1. orthorhombic Rb₂PtSb₂ [No. 63]: r2SCAN+rVV10 energy above hull 0.0 meV/atom, cohesive energy 3.23 eV/atom, density 5.80 g/cm³, formation energy with spin-orbit coupling -0.537 eV/atom
2. FeVO4 [Pnc2]: r2SCAN+U energy above hull 33 meV/atom, density 4.70 g/cm³ [measured: FeVO4 (P-1): density 3650 kg/m³]
3. tetragonal Sr₃Sn₂ [No. 96]: DFT (r2SCAN) energy above hull 28 meV/atom, cohesive energy 3.12 eV/atom, density 4.70 g/cm³, formation energy with spin-orbit coupling -0.744 eV/atom
4. orthorhombic MgGaAlO₄ [No. 74]: DFT (r2SCAN) energy above hull 18 meV/atom, cohesive energy 5.61 eV/atom, density 4.55 g/cm³
5. monoclinic Rb₃(O₂)F₅ [No. 9]: DFT (r2SCAN) energy above hull 47 meV/atom, cohesive energy 2.99 eV/atom, density 2.83 g/cm³
6. monoclinic Tl₄FeCl₆ [No. 9]: r2SCAN+U+rVV10 energy above hull 61 meV/atom, density 5.79 g/cm³, formation energy with spin-orbit coupling -1.066 eV/atom
7. triclinic C₁₄H₁₅ClN₂O [No. 2]: r2SCAN+rVV10 energy above hull 148 meV/atom, cohesive energy 4.93 eV/atom, density 1.46 g/cm³
8. monoclinic PdAuTeO₆ [No. 15]: DFT (r2SCAN) energy above hull 55 meV/atom, cohesive energy 3.53 eV/atom, density 7.76 g/cm³, formation energy with spin-orbit coupling -0.549 eV/atom
9. Mn2O3 [P-1]: r2SCAN+U energy above hull 63 meV/atom, density 4.61 g/cm³ [measured: Mn2O3 (phase not stated): density 4.8 g/cm³]
10. trigonal CaSb₄Te₇ [No. 164]: r2SCAN+rVV10 energy above hull 21 meV/atom, cohesive energy 2.98 eV/atom, density 5.98 g/cm³, formation energy with spin-orbit coupling -0.397 eV/atom
11. BaCuFeAmO5 [P4mm]: r2SCAN+U energy above hull 18 meV/atom, density 8.11 g/cm³, formation energy with spin-orbit coupling -2.355 eV/atom
12. RbNaPtP2 [Cmcm]: DFT (r2SCAN) energy above hull 33 meV/atom, cohesive energy 3.50 eV/atom, density 5.05 g/cm³, formation energy with spin-orbit coupling -0.634 eV/atom
13. monoclinic copper(II) tantalate (CuTa₂O₆) [No. 12]: DFT (r2SCAN) energy above hull 86 meV/atom, cohesive energy 6.58 eV/atom, density 8.00 g/cm³, formation energy with spin-orbit coupling -2.486 eV/atom
14. hexagonal Ra₃Co(CN)₃ [No. 176]: DFT (r2SCAN) energy above hull 0.0 meV/atom, cohesive energy 5.25 eV/atom, density 6.11 g/cm³, formation energy with spin-orbit coupling -0.620 eV/atom
15. monoclinic Cu₂CdGeTe₂S₂ [No. 5]: DFT (r2SCAN) energy above hull 41 meV/atom, cohesive energy 3.24 eV/atom, density 5.48 g/cm³, formation energy with spin-orbit coupling -0.341 eV/atom
16. monoclinic NdNiB₅O₁₀ [No. 14]: r2SCAN+U (remark: 4f levels left out) energy above hull 0.0 meV/atom, density 4.46 g/cm³, net moment without 4f moments 2 μB per formula unit